Crystal	Symmetry	System	Method	Result
Pt4Cu3Sb	I4/mmm	-	r²SCAN	Bader volume averaged over Pt sites 17.5 Å3; Bader volume averaged over Cu sites 10.4 Å3; Bader volume averaged over Sb sites 14.9 Å3
CoN2S2Si2	C2/m	pressurized to 2 GPa	rVV10	volume 15.2 Å³ per atom